Computed values

Compound  Symmetry  Case  Method  Remark  Result
(110) BIr₆Zr₂ surface  Fm3̄m  top layer 2 Ir, then Zr₂Ir₂B  r2SCAN  -  surface relaxation Δz of the outer Ir atoms (relative to the slab center, outward positive) -0.23 Å
(100) As₄In₅P surface  Imm2  8.5 Å thick  r2SCAN  -  surface energy γ 0.59 J m-2
Cs₃I₄Rb  Im3̄m  -  PET-MAD-S 1.6 (machine-learned potential)  without LO-TO splitting  highest optical phonon frequency at Γ 74 cm-1
CdCsLaTe₃  Cmcm  -  r2SCAN+SOC  -  formation energy -1.39 eV/atom
Co₂CrMoTi₄  P4/mmm  periodic 1/1 multilayer  HSE06  -  calculated band gap Eg 0.00 eV
Ca₂Pd₉Y  P4/mmm  -  r2SCAN  -  calculated band gap Eg 0.00 eV
CaLaPtSi₃  Fmmm  -  r2SCAN  -  partial DOS of Ca 3d states at EF per eV and Ca atom 0.16; partial DOS of La 5d states at EF per eV and La atom 0.29; partial DOS of La 4f states at EF per eV and La atom 0.047; partial DOS of Pt 5d states at EF per eV and Pt atom 0.084; partial DOS of Si 3p states at EF per eV and Si atom 0.15
Ca3Mg  P4/mmm  -  r2SCAN  -  resistivity–mean free path product along the worst axis 15.3 ×10⁻¹⁶ Ω m²
AgMo₂Rh  Pmmm  at the lattice parameters of Mo₂RhNi  r2SCAN  -  density of states N(E) averaged over approximately EF ± 0.2 eV 0.699 states/eV per atom; mean Fermi speed 4.423 10⁵ m/s
AsInSe₃  Cmc2₁  -  r2SCAN+rVV10 shifted to the HSE06 gap  -  refractive index na at 589 nm 5.78; refractive index nb at 589 nm 4.50; index of refraction along c at a wavelength of 589 nm 4.47
(112̄0) PtU surface  R3̄m  8.5 Å thick  HSE06  doubtful: it includes the strain energy of another functional's geometry  surface energy γ 1.12 J m-2
Li₃N₃OsSr  R3̄  189Os nuclear gamma resonance (NGR) spectrum  r2SCAN  -  Os Mössbauer isomer shift with respect to the ¹⁸⁹Ir source -1.68 mm/s
Ge-III  -  -  r2SCAN  -  energy separation between the two highest valence bands 0.01 eV
RuScTi₂  Immm  -  r2SCAN  -  stiffness matrix element C11 259 GPa; stiffness matrix element C12 66.7 GPa; stiffness matrix element C13 82.7 GPa; stiffness matrix element C22 213 GPa; stiffness matrix element C23 67.7 GPa; stiffness matrix element C33 234 GPa
O₈Sr₂Zr₃  C2/m  Oᵢ  r2SCAN with HSE06 band edges  further charges may be stable  (+3/+2) triple donor level below the conduction band 5.16 eV; (+2/+1) double donor level above the valence band 0.80 eV; (+2/+1) double donor level below the conduction band 4.70 eV; (+1/0) donor level above the valence band 1.01 eV; (+1/0) donor level below the conduction band 4.50 eV
MoNi  Cmcm  -  r2SCAN  -  partial DOS of Mo 4d states at EF per eV and Mo atom 0.71; partial DOS of Ni 3d states at EF per eV and Ni atom 0.71